First-principles data

Q: What does PBEsol give for tetragonal NbMoPd (P4/nmm) (+2% biaxial (001) strain at constant perpendicular cell length)?
A: The lowest zone-center optical phonon frequency (negative if imaginary) is 96.28 cm⁻¹.

Q: What does PBEsol give for wolframite-type ScNbO4 (P2/c) (+1% uniaxial strain along [001])?
A: The lowest zone-center optical phonon frequency (negative if imaginary) is 134.9 cm⁻¹, the relative permittivity εr (electronic contribution, averaged over directions) is 5.481 and the n_avg (long-wavelength limit, mean over directions) is 2.341.